When Ti4NbC4 (space group C2/m, monoclinic) is calculated with DFT-r2SCAN, the D_calc is 5.30 g/cm3, the energy relative to competing phases is 0 meV per atom, the cohesive energy of the solid is 7.10 eV per atom and the density of states at the Fermi level is 0.30 per eV per atom.
When KPrTe2 (space group R-3m, rhombohedral) is calculated with DFT-HSE06 (remark: 4f levels left out), the calculated band gap is 1.9 eV.
When ErMnO3 (space group Pnma, orthorhombic) is calculated with r2SCAN+U, the electron density-of-states effective mass is 1.9 m_e, the electron effective density of states (Nc) at 300 K is 6.8e+19 per cm³, the ΔE to next CB (same spin) is 0.36 eV, the ΔE from CBM to opposite-spin CBM is 1.90 eV, the effective hole mass is 2.6 m_e and the m*_DOS,h is 2.7 m_e.
When La10CuAu (space group I4/mmm, tetragonal) is calculated with SevenNet-l3i5 (machine-learned potential) (remark: doubtful: it relaxed to a cell whose proportions differ from the given one's by over 8%), the shear modulus (VRH average) is 7.89 GPa, the E_Hill is 21.80 GPa, the maximum zone-centre vibrational frequency of the computational cell is 87.17 cm-1, the alloy formation enthalpy from the P4/mmm parent compounds La5Au and La5Cu is -2.391 meV per atom, the Poisson's ratio (Voigt–Reuss–Hill average) is 0.382 and the vL (polycrystal) is 2.470 km s⁻¹.
When HfZrO4 (space group P-4m2, tetragonal) (at 10 GPa) is calculated with DFT-r2SCAN, the lowest optical-branch frequency at the BZ center (negative for an imaginary mode) is 129.2 cm-1 and the lattice thermal conductivity κL along c at 300 K is 5.864 W/mK.
When LiY4AgO8 (space group Cmmm, orthorhombic) is calculated with r2SCAN shifted to the HSE06 gap, the long-wavelength limit of the optical refractive index n∞ is 2.09, the optical dielectric constant is 4.38, the index of refraction at 589 nm is 2.17, the birefringence Δn at long wavelengths is 0.268, the 589 nm birefringence is 0.331 and the Abbe no. is 18.
When Pd12Au3Al (space group P4/mmm, tetragonal) is calculated with DFT-r2SCAN, the formation enthalpy is -0.2 eV per atom.
When TiRhIr2 (space group P4/mmm, tetragonal) is calculated with DFT-r2SCAN, the optical reflectivity R at 450 nm is 67 %, the optical reflectivity R at 550 nm is 64 %, the optical reflectivity R at 633 nm is 61 % and the optical reflectivity R at 650 nm is 60 %.
We ran DFT-r2SCAN on the (110) surface of Pt12Si5 (space group I4/m) (ending in Pt over Si) and found that its surface formation energy is 1.3 J/m².
When amorphous In0.65Ga0.35O1.5 is calculated with r2SCAN+rVV10 (remark: a learned potential made the glass; this method failed its lab check; its conductivities tend to be low), the Allen-Feldman thermal conductivity at 600 K is 0.885 W/mK.
We ran r2SCAN+rVV10 on Ba6In2OF (space group Fm-3m) (remark: metallic, and in good metals electrons carry most of the heat) and found that its ratio of bulk modulus to shear modulus is 1.84, its speed of sound (longitudinal) is 3.19 km s⁻¹, its shear-wave speed cs is 1.79 km s⁻¹, its vm is 1.99 km s⁻¹, its ΘD is 185 K and its lower limit of lattice thermal conductivity is 0.36 W/mK.
When Lu2Te5O13 (space group P-1, triclinic) is calculated with r2SCAN+rVV10, the C44 is 25.5 GPa, the C55 is 40.8 GPa, the C66 is 28.3 GPa, the C14 is 8.3 GPa, the C15 is -2.7 GPa and the C16 is -0.4 GPa.
We ran DFT-r2SCAN on Rb3KRu2O8 (space group P-3m1) and found that its magnetization M is 0.0 μB per atom.
We ran r2SCAN+rVV10 on CuPuBr6 (space group C2/m, monoclinic) and found that its convex hull distance ΔE_hull is 41 meV per atom, its cohesive energy of the solid is 3.20 eV per atom, its D_calc is 5.38 g/cm3 and its formation energy with SOC is -1.115 eV per atom.
When a (21-34)-oriented surface of CaVO2 (space group R-3m, rhombohedral) (CaVO2-terminated, with CaVO2 beneath, from the bulk band edges) is calculated with DFT-HSE06, the valence band maximum below the vacuum level is 2.8 eV.
When CaCuPtO4 (space group Imma, orthorhombic) is calculated with r2SCAN+U, the size of the Cu NMR quadrupolar coupling CQ is 76.1 MHz and the highest Cu NQR frequency is 38.4 MHz.